Simulation summary

compound; space group; functional; result
L12 Pt₃Zn; No. 221; GGA-PBE; volume of the unit cell (Z = 1) 60.63 Å³
Y₄Ga₃Sn; No. 44; r²SCAN; "unit cell volume (Z = 2) 396.2 Å³; volume per atom 24.76 Å³"
ScInGaAl3P6; P3; GFN1-xTB (tight binding); "unit cell volume 262.7 Å³; number of formula units Z 1; volume per atom 21.89 Å³"
BaSrZr2O6; Imm2; BLYP; "volume of the conventional unit cell 302.5 Å³; number of atoms in the cell 20"
Bi₄STe₄Se; No. 8; rev-vdW-DF2; "cell volume 647.4 Å³; number of atoms in the cell 20"
Ba3Nb2VO9; P-3m1; r²SCAN; "conventional cell volume 203.4 Å³; number of formula units Z 1"
KMn2H7; Cmmm; GGA-PBEsol; "volume of the unit cell 168.2 Å³; number of formula units Z 2; volume per atom 8.410 Å³"
MoW₃S₆Se₂; No. 8; PBE+D3(BJ); "unit cell volume 431.0 Å³; number of formula units Z 2"
HfNbSnC; No. 164; optB88-vdW; "unit cell volume 135.3 Å³; number of formula units Z 2"
NbIrCuAl; No. 216; r²SCAN; unit cell volume (16 atoms) 233.9 Å³
In5Sc3N8; P222; GGA-PBEsol; "volume of the conventional unit cell 240.1 Å³; number of atoms in the cell 16; volume per atom 15.01 Å³"
Mg₃CdF₈; No. 221; PET-MAD-S 1.6 (machine-learned potential); "unit cell volume 128.8 Å³; number of formula units Z 1; volume per atom 10.74 Å³"